With strained cells' stresses (r2SCAN), we obtain for HfSnO4 (#65) a longitudinal modulus M passed to AMSET of 355 GPa.